DFT results

compound  symmetry  functional  result
BaLa2Fe  R3m  r2SCAN+rVV10  unit-cell volume (hexagonal axes) 418.6 Å³; number of formula units Z 3; volume per atom 34.89 Å³
AsB₂N  P4̄m2  PBE+SOC  unit-cell volume (Z = 1) 38.70 Å³
calcium selenide  P6₃/mmc  GGA-PBEsol  unit-cell volume 124.3 Å³; number of formula units Z 2; volume per atom 31.07 Å³
Be₂Ru  P6₃/mmc  LDA  unit-cell volume (12 atoms) 110.0 Å³
Mn8Sn  I4/mmm  GGA-PBEsol  unit-cell volume 205.8 Å³; number of atoms in the cell 18
4H-Ge  P63/mmc  optB88-vdW  unit-cell volume (8 atoms) 193.8 Å³
C4H3Cl2NS  P21/c  LDA  unit-cell volume 569.5 Å³; number of formula units Z 4
rock-salt GeSe  Fm-3m  rev-vdW-DF2  unit-cell volume (Z = 4) 183.5 Å³
brownmillerite In₂O₅Sr₂  Ima2  GGA-PBE  unit-cell volume (Z = 4) 578.9 Å³
Fe₃Si₂V  C2/m  r²SCAN  unit-cell volume (12 atoms) 129.4 Å³
CGeO₄  C2  SevenNet-0 (machine-learned potential)  unit-cell volume (24 atoms) 286.0 Å³
potassium metathioborate  C2/m  r2SCAN+rVV10  unit-cell volume (Z = 4) 353.3 Å³; volume per atom 22.08 Å³
NiPd₂V₄  Cmmm  HISS+SOC  unit-cell volume 188.3 Å³; number of formula units Z 2
ClKMoO₅P  P4/nmm  r2SCAN+rVV10  unit-cell volume 300.3 Å³; number of formula units Z 2
antiperovskite Ce₃NSn  -  r²SCAN  unit-cell volume 122.7 Å³; number of formula units Z 1
Ge₂MoSi₂Ti  F222  HSE  unit-cell volume (Z = 4) 345.9 Å³
SNF  P-421c  vdW-DF3-opt1  unit-cell volume 341.3 Å³; number of formula units Z 8
Ag₃S₄Ta  P4̄3m  r²SCAN  unit-cell volume (Z = 1) 225.1 Å³
Bi₃SbSeTe₅  Pm  GFN1-xTB (tight binding)  unit-cell volume (Z = 1) 293.9 Å³
Cu₇Rh₂  Fmmm  r²SCAN  unit-cell volume 433.7 Å³; number of atoms in the cell 36; volume per atom 12.05 Å³
RuSc₅  P1̄  GGA-PBEsol  unit-cell volume (Z = 1) 127.3 Å³
Zn3HgS3Se  Pm  vdW-DF3-opt2  unit-cell volume (8 atoms) 174.7 Å³
Y5CoAu4  P4/mmm  GGA-PBEsol  unit-cell volume 215.3 Å³; number of atoms in the cell 10
cadmium gallium selenide  Fmm2  GGA-PBEsol  unit-cell volume 700.9 Å³; number of formula units Z 4